Computed values

At the r2SCAN level, Y2MnSi2 (yttrium manganese silicide) [C2/m] shows a volume of the conventional unit cell (20 atoms) of 404.0 Å³.
At the MACE-MPA-0 (machine-learned potential) level, GeSiO4 [P2_1] shows a volume of the conventional unit cell of 190.4 Å³ and a number of formula units Z of 2.
At the r²SCAN+D3(BJ)-ATM level, CaWO4 (calcium tungsten oxide) [P2/c] shows a volume of the conventional unit cell (Z = 2) of 150.4 Å³.
According to r²SCAN+rVV10, Ga2KTe6Cl9 [P1] has a volume of the conventional unit cell (18 atoms) of 598.1 Å³.
At the MACE-MPA-0 (machine-learned potential) level, Ca2VO3 [C2/m] shows a volume of the conventional unit cell of 152.7 Å³ and a number of formula units Z of 2.
According to AM05, ZnTe [F-43m] has a volume of the conventional unit cell (Z = 4) of 226.1 Å³ and a volume per atom of 28.26 Å³.
According to PET-OMAD-S (machine-learned potential), In [P6_3/mmc] has a volume of the conventional unit cell (4 atoms) of 102.6 Å³ and a volume per atom of 25.64 Å³.
At the r²SCAN+rVV10 level, TlAg2AlSe4 (thallium silver aluminum selenide) [I-4] shows a volume of the conventional unit cell of 423.0 Å³ and a number of atoms in the cell of 16.